Calculated properties

Q: What does DFT (r2SCAN) give for Sc6Ge2AsSe3 (C2/m)?
A: The imaginary dielectric function ε_2 (interband only) at 3 eV is 10 and the imaginary dielectric function ε_2 (interband only) at 5 eV is 8.4.

Q: What does DFT (r2SCAN) give for CaFe2O4-type BaHo2O4 (at 300 K)?
A: The κ_L along a is 4.7 W m⁻¹ K⁻¹, the lattice contribution to the b-axis thermal conductivity is 9.9 W m⁻¹ K⁻¹ and the phonon thermal conductivity parallel to c is 4.2 W m⁻¹ K⁻¹.

Task: estimate the DFT (r2SCAN) result for Cu2AuAl (Pmmn).
Answer: wavelength of the reflectance dip 450 nm and R_min at the reflectivity dip 39 %

Q: What does r2SCAN+rVV10 give for Ba3UTe7 (Imm2, No. 44)?
A: The calculated band gap E_g is 0.00 eV.

Q: What does r2SCAN+rVV10 give for AlGeSe3 (P-31m, No. 162)?
A: The dE_g/dP is -25.9 meV/GPa, the calculated volumetric deformation potential of the energy gap is 0.68 eV and the inverse volume compressibility is 26.4 GPa.

Task: estimate the a dielectric-dependent hybrid with spin–orbit coupling result for the Ba0.5Sr0.5TiO3–Sr0.5Ca0.5SnO3 heterointerface grown on Ba0.5Sr0.5TiO3(001).
Answer: valence band offset ΔE_v (positive if lower in Sr0.5Ca0.5SnO3) 1.004 eV, calculated E_g(Ba0.5Sr0.5TiO3) 3.286 eV and calculated E_g(Sr0.5Ca0.5SnO3) 4.836 eV

Task: estimate the DFT (r2SCAN) result for LaYPdAu (Amm2).
Answer: absorption cross section per unit volume of a small sphere in water from 400 to 700 nm 24 μm²/μm³ and absorption cross section per unit volume of a small sphere in water from 700 to 1350 nm 7.7 μm²/μm³

Task: estimate the DFT (r2SCAN) result for Sn substituting for Be in B3 beryllium sulphide (1 in 27).
Answer: substitutional energy 5.33 eV